[r²SCAN] Sr2ScInS5 [Cmc21]: average ħω_LO = 33 meV
[r2SCAN+rVV10 and r2SCAN] BiIn₂Te₄ [P4/nnc]: average ħω_LO = 15 meV
[r2SCAN+rVV10 and r2SCAN] CdIn₂Se₄ [I4̄2m]: average ħω_LO = 23 meV
[r2SCAN+rVV10 and r2SCAN] SrCa₂P₂ [P3̄m1]: average ħω_LO = 34 meV
[r2SCAN+rVV10 and r2SCAN] BaCaMgAs₂ [Cmc2₁]: average ħω_LO = 23 meV
[r²SCAN] RuSbS [P21/c]: average ħω_LO = 33 meV
[r2SCAN+rVV10 and r2SCAN] Sb2Se3 [P21/c]: average ħω_LO = 20 meV
[r²SCAN] A-type Dy₂O₃: average ħω_LO = 66 meV